Calculated properties

Calculations on Li4NpO5 (I4/m, #87) with r2SCAN meta-GGA yield a stiffness coefficient c11 of 152 GPa, a stiffness coefficient c12 of 47.3 GPa, a stiffness coefficient c13 of 57.3 GPa, a stiffness coefficient c33 of 198 GPa, a stiffness coefficient c44 of 68.5 GPa and a stiffness coefficient c66 of 59.3 GPa. With r2SCAN+rVV10, we obtain for PdTe2O5 (C2/c, #15) a heat of formation of -0.9 eV per atom. With r2SCAN meta-GGA, we obtain for Hf8MnPd3 (P4/mmm, #123) a N_5d(EF) of Hf in states/(eV·Hf atom) of 0.66, a N_3d(EF) of Mn in states/(eV·Mn atom) of 0.80 and a N_4d(EF) of Pd in states/(eV·Pd atom) of 0.24. With r2SCAN meta-GGA, we obtain for SrCaRu2Si4 (Pm, #6) an average interband dielectric loss factor ε″ over the 800–2500 nm band of 20. With DFT (PBEsol), we obtain for Sc2TiN3 (P-3m1, #164) a bulk resistivity at room temperature of 19 uOhm cm. Calculations on In2SbTe4 (R-3m, #166) with rVV10 yield an average volume per atom of 33 Å3/atom. With r2SCAN shifted to the HSE06 gap, we obtain for Pr2H4S (R-3m, #166) (remark: 4f levels left out) a calculated absorption onset energy minus bandgap of 0.14 eV, a direct-transition absorption onset at α = 10 × 10⁴ cm⁻¹ of 3.13 eV, an optical absorption coefficient for vertical transitions at a wavelength of 589 nm of 0.00 per μm and a theoretical maximum power conversion efficiency of a 0.5 μm thick solar cell from direct absorption of 16.8 %. With r2SCAN+U, we obtain for Mg2MnF6 (P-31m) a bulk modulus K of 95 GPa.